Th6Mn23-type Y6Fe23 / DFT-r2SCAN / Y 4d orbital occupancy per atom: 2.3 / centre of gravity of the occupied Y 4d states with respect to the Fermi energy: -1.84 eV / Fe 3d orbital occupancy per atom: 6.7 / centre of gravity of the occupied Fe 3d states with respect to the Fermi energy: -2.36 eV
Ti3VIr2 (Pmmm) / DFT-r2SCAN / magnitude of the V spin magnetic moment with spin-orbit coupling: 1.26 Bohr magnetons
As1 Ge2 Hg2 P3 (C2), As vacancy defect / r²SCAN with HSE06 band edges / acceptor level (0/1-) above E_v: 0.01 eV / acceptor level (0/1-) below E_c: 0.48 eV
Ag1 As1 Se2 (P4mm) / DFT-r2SCAN / −ε_1/ε_2 at 633 nm: 0.76 / solar-weighted absorptance of an optically thick sample: 41 % / spectral width of the indefinite-permittivity range: 0.99 eV / mean imaginary part of the interband dielectric function from 800 to 2500 nm: 53
Be2ZnP6 (P-1) / DFT-r2SCAN / mean atomic volume: 17 Å³ per atom
K4Sr4PtTi3Ru4O24 (P-43m) / DFT-r2SCAN / calculated density: 5.67 g cm⁻³ / energy relative to competing phases: 45 meV per atom / energy of cohesion: 5.28 eV/atom
alpha-alumina, complex formed by substitutional C on the Al site and substitutional Ga on the Al site / DFT-r2SCAN / pairing energy (> 0 is attractive) for (C_Al-Ga_Al) (q = +3) from C_Al (q = +3) + Ga_Al (q = 0): 0.17 eV / pairing energy (> 0 is attractive) for (C_Al-Ga_Al) (q = +2) from C_Al (q = +2) + Ga_Al (q = 0): 0.21 eV / pairing energy (> 0 is attractive) for (C_Al-Ga_Al) (q = +1) from C_Al (q = +1) + Ga_Al (q = 0): 0.17 eV
Ag1 Ba1 (Cmcm) / r²SCAN+rVV10 / calculated density: 5.75 g cm⁻³ / energy relative to competing phases: 6 meV per atom / energy of cohesion: 2.92 eV/atom / DOS at the Fermi level: 0.75 per eV per atom [lab value: Ag1 Ba1 (FeB type, Pnma): density = 5.68 g/cm³ (X-ray diffraction)]
(001)-oriented Bi2 O1 S2 surface (P4/nmm) / r²SCAN+rVV10 / surface χ (semilocal DFT): 4.43 eV / E_vac − E_VBM (semilocal DFT): 5.53 eV
CuAu-ordered In0.5Ga0.5P (P-4m2), P-on-Ga antisite defect / r²SCAN with HSE06 band edges / full width at half maximum of the emission band at room temperature for electron capture at charge +2: 0.31 eV
vertical PtSTe/MoTe2 heterostructure of monolayers / r²SCAN+rVV10 / adhesion energy: 15.69 meV/Å^2 / interlayer separation: 3.878 Å / interface dipole barrier: -0.018 eV
zinc metastannate (ZnSnO3) (R32) / rigid-ion Morse (force field) / lowest zone-centre optic mode frequency (negative when imaginary): 114.0 cm⁻¹
zinc sulfide (ZnS) (P3m1) / DFT-r2SCAN / shear modulus G: 35.7 GPa / Young's modulus: 92.9 GPa / Poisson's coefficient ν: 0.30 / calculated density: 4.13 g cm⁻³ / bulk modulus −V(∂P/∂V): 78.5 GPa / elastic anisotropy (universal index): 0.24 [lab value: ZnS (cubic, F-43m): shear modulus = 31.5 GPa; ZnS (phase not stated): Young's modulus = 75 GPa (polycrystal, CVD), Poisson's ratio = 0.29 (FLIR grade), density = 4.06 g/cm³ (single crystal, synthetic); ZnS (zincblende, F-43m): bulk modulus = 76 GPa]
Pa2MgSb2N2 (C2/m) / DFT-HSE06 / calculated minimum direct band gap: 0.46 eV / bandgap calculated with spin–orbit coupling (SOC): 0.30 eV / calculated direct gap E_g,dir with spin-orbit coupling included: 0.32 eV
Te3 Y5 (Pnma) / DFT-r2SCAN / formation energy per atom: -1.1 eV/atom
Ga2 Se1 Si1 (I-42d), substitutional B on the Si site, under the most favorable growth conditions for the defect / r²SCAN with HSE06 band edges / formation energy with the Fermi level at midgap: 0.66 eV